Calculated properties

With band alignment in G0W0 (on r2SCAN's bands), we obtain for the (100) surface plane of Mg2ZnTe3 (Cmc21) an ionisation energy of the most stable surface (G₀W₀) of 6.89 eV and a surface G0W0 electron affinity of 3.26 eV.
Calculations on the (110) surface plane of Ho3GaS6 (Cmc21) with band alignment in G0W0 (on r2SCAN's bands) (remark: 4f levels left out) yield an ionisation energy of the most stable surface (G₀W₀) of 6.90 eV and a G0W0 electron affinity of the most stable surface of 3.35 eV.
Calculations on the (100) surface plane of rock salt NaF with band alignment in G0W0 (on r2SCAN's bands) yield an ionisation energy of the most stable surface (G₀W₀) of 10.50 eV and a surface G0W0 electron affinity of -1.42 eV.